r2SCAN run on Yb2O2(CN2) (P-3m1) finished: size of the spin moment per ytterbium atom with spin-orbit interaction included = 0.86 μB, total spin magnetic moment with spin-orbit coupling = 1.83 μB per formula unit